Computed values

C12H4Cl4O2 (P-1) by r2SCAN+rVV10 → cell volume 862.0 Å³, number of atoms in the cell 66, volume per atom 13.06 Å³
TiSnF8 (Cmmm) by PBE+D3(BJ) → cell volume 263.7 Å³, number of formula units Z 2
MgRhPdGa (F-43m) by DFT (LDA) → cell volume 220.7 Å³, number of atoms in the cell 16
Si5Ge (I-4m2) by PET-MAD-S 1.6 (machine-learned potential) → cell volume (Z = 2) 246.7 Å³
LuTaO4 (P-4m2) by DFT-r2SCAN → cell volume 66.76 Å³, number of formula units Z 1
Mo2IrRh (P4/mmm) by DFT-HSE06 → cell volume 57.51 Å³, number of atoms in the cell 4, volume per atom 14.38 Å³
orthorhombic GeS by DFT (LDA) (remark: doubtful: it relaxed to a cell whose proportions differ from the given one's by over 8%) → cell volume (Z = 4) 150.8 Å³
In8Mo12O47 (P1) by DFT-r2SCAN → cell volume (67 atoms) 1219 Å³
KNaLuF5 (C2221) by r2SCAN+rVV10 → cell volume (32 atoms) 463.7 Å³
SrCuIn2Sn (I4mm) by SevenNet-0 (machine-learned potential) → cell volume 258.7 Å³, number of formula units Z 2
Ge3Si3N8 (R3) by DFT-PBEsol → cell volume (hexagonal axes, 42 atoms) 437.9 Å³
MgCdMn2Te4 (R3m) by MACE-MPA-0 (machine-learned potential) (remark: not the ground state) → cell volume (hexagonal axes) 824.6 Å³, number of formula units Z 3, volume per atom 34.36 Å³
TiAuP (P3) by r2SCAN+rVV10 → cell volume 1176 Å³, number of atoms in the cell 72
Sc3Ir2Ni (P4/mmm) by vdW-DF-cx → cell volume 95.88 Å³, number of atoms in the cell 6
rock-salt SnTe (Fm-3m) by PET-OMat-S (machine-learned potential) → cell volume (8 atoms) 262.8 Å³
Fe2SiP (Pmc21) by SevenNet-l3i5 (machine-learned potential) → cell volume (Z = 2) 91.92 Å³
Y2Sc2GaN5 (R3m) by DFT-PBE → cell volume (hexagonal axes) 373.3 Å³, number of atoms in the cell 30, volume per atom 12.44 Å³
Ba2Ir2In (C2/c) by DFT-r2SCAN → cell volume 543.8 Å³, number of atoms in the cell 20
Ti2MnSb3 (P63/mmc) by DFT-r2SCAN → cell volume 263.3 Å³, number of formula units Z 2
Ir4Co (R-3m) by MACE-MPA-0 (machine-learned potential) → cell volume (hexagonal axes) 208.7 Å³, number of atoms in the cell 15
AgAlPo2 (I-42d) by HSE06+D3 → cell volume 514.4 Å³, number of formula units Z 4, volume per atom 32.15 Å³
SnSi5 (P3m1) by PET-MAD-S 1.6 (machine-learned potential) → cell volume (Z = 1) 134.2 Å³
Ag3Al5 (P-6m2) by PET-OMat-S (machine-learned potential) → cell volume (8 atoms) 134.5 Å³
half-Heusler MgPtSb by SevenNet-0 (machine-learned potential) → cell volume (Z = 4) 256.6 Å³
GaAl4N5 (I4/m) by DFT-PBEsol → cell volume 170.2 Å³, number of formula units Z 2
Li3CuTe2 (P-4m2) by r2SCAN+rVV10 → cell volume (Z = 1) 126.3 Å³, volume per atom 21.05 Å³
TaGe2Sb (R3m) by DFT (LDA) → cell volume (hexagonal axes, Z = 3) 241.4 Å³
CaCuZrO4 (I4mm) by DFT-PBEsol → cell volume (14 atoms) 160.3 Å³, volume per atom 11.45 Å³
Pb4SeTe3 (C2/m) by DFT (LDA) → cell volume 504.8 Å³, number of atoms in the cell 16, volume per atom 31.55 Å³
GaCu2InO4 (C2/m) by DFT-PBEsol → cell volume 196.9 Å³, number of formula units Z 2, volume per atom 12.31 Å³
MgNbGa2 (P4/mmm) by DFT-r2SCAN → cell volume (4 atoms) 65.80 Å³
C15H17N3O2 (P-1) by r2SCAN+rVV10 → cell volume 639.4 Å³, number of atoms in the cell 74, volume per atom 8.640 Å³